Simulation summary

## In4P2AsSb in P-4m2, no. 115
DFT-PBEsol results
volume of the unit cell: 226.0 Å³
number of formula units Z: 1
volume per atom: 28.25 Å³

## TiSTe in P-3m1, no. 164
optB88-vdW results
cell volume V (6 atoms): 146.8 Å³
volume per atom: 24.47 Å³

## niobium monophosphide (NbP) in I41md, no. 109
PET-OMAD-S (machine-learned potential) results
cell volume (8 atoms): 124.6 Å³

## Hf3Al2B4 in R32
DFT-r2SCAN results
unit cell volume (hexagonal axes): 334.8 Å³
number of formula units Z: 3

## MoRu5 in Cm, no. 8
PET-OMat-S (machine-learned potential) results
conventional cell volume (Z = 2): 168.9 Å³

## GdCoPbSi2 in C2, no. 5
DFT-PBEsol results
volume of the unit cell (Z = 2): 186.2 Å³

## 4H-tin(IV) selenide
PET-MAD-S 1.6+D3(BJ) (machine-learned potential) results
unit cell volume: 156.7 Å³
number of formula units Z: 2

## Mg5Tb5Gd4Au4 in P4/mmm, no. 123
PBE+U results
volume of the conventional unit cell (18 atoms): 479.3 Å³

## Y2PtCu in Amm2, no. 38
r²SCAN+SOC results
unit-cell volume: 174.7 Å³
number of formula units Z: 2
volume per atom: 21.84 Å³

## BaZnAgSnGe in Imm2, no. 44
PET-OMAD-S (machine-learned potential) results
cell volume V: 234.9 Å³
number of atoms in the cell: 10

## RuPdSn8 in I-4c2, no. 120
SevenNet-0 (machine-learned potential) results
volume of the conventional unit cell (40 atoms): 965.9 Å³

## Ba3HfRe2O9 in P4/mmm, no. 123
DFT-r2SCAN results
unit-cell volume: 206.2 Å³
number of formula units Z: 1

## YScGaAlN4 in P2/m
DFT-PBEsol results
cell volume (Z = 1): 90.98 Å³

## Sn3GeSi8 in C2, no. 5
DFT (LDA) results
remark: doubtful: it relaxed to a cell whose proportions differ from the given one's by over 8%
cell volume (24 atoms): 553.9 Å³

## Hf3InP in Cmcm, no. 63
DFT-r2SCAN results
cell volume V: 414.4 Å³
number of formula units Z: 4

## La2YSb2 in P4/mbm
r²SCAN+rVV10 results
unit cell volume (Z = 2): 314.8 Å³

## CaPAsO6 in P312, no. 149
revTPSS results
volume of the unit cell (Z = 1): 99.21 Å³

## Tl3PaV2Se6 in C2/m, no. 12
r²SCAN+rVV10 results
unit-cell volume (24 atoms): 606.0 Å³

## BePtS2 in P42/mmc, no. 131
DFT-PBEsol results
unit cell volume (Z = 2): 129.8 Å³

## Sr2TiNbO6 in I4/m, no. 87
DFT-r2SCAN results
cell volume: 251.1 Å³
number of atoms in the cell: 20

## TiNbC2 in R-3m, no. 166
PET-MAD-S 1.6 (machine-learned potential) results
cell volume V (hexagonal axes): 128.7 Å³
number of atoms in the cell: 12

## TaNi3 in Cmcm, no. 63
DFT-r2SCAN results
cell volume V: 383.4 Å³
number of atoms in the cell: 32
volume per atom: 11.98 Å³

## BaCa2Pb3S6 in C2/m
PET-MAD-S 1.6+D3(BJ) (machine-learned potential) results
unit-cell volume (24 atoms): 630.6 Å³

## Cd12Ge17B8O58 in P-4, no. 81
rVV10 results
cell volume V (95 atoms): 1101 Å³
volume per atom: 11.59 Å³

## ZnLi7 in Fm-3m, no. 225
AM05 results
volume of the conventional unit cell (32 atoms): 550.4 Å³

## Y2InGa in Amm2
PET-OMAD-S (machine-learned potential) results
cell volume (8 atoms): 200.9 Å³

## RbAu3PI in P3m1, no. 156
DFT-PBEsol results
volume of the unit cell (6 atoms): 186.3 Å³

## alluaudite-type Na2MnFe2(PO4)3
r²SCAN+U results
volume of the conventional unit cell (Z = 4): 888.0 Å³

## CdBeSeTe in P3m1
DFT-PBE results
conventional cell volume (Z = 1): 104.3 Å³

## Pb5SSeTe3 in I4mm, no. 107
DFT (LDA) results
unit cell volume: 594.3 Å³
number of formula units Z: 2
volume per atom: 29.72 Å³

## La12Ga3Al in P4/mmm
DFT-r2SCAN results
conventional cell volume: 484.0 Å³
number of formula units Z: 1
volume per atom: 30.25 Å³

## Sc2Rh4SnGe in P4/nmm, no. 129
DFT-PBEsol results
volume of the unit cell (16 atoms): 245.4 Å³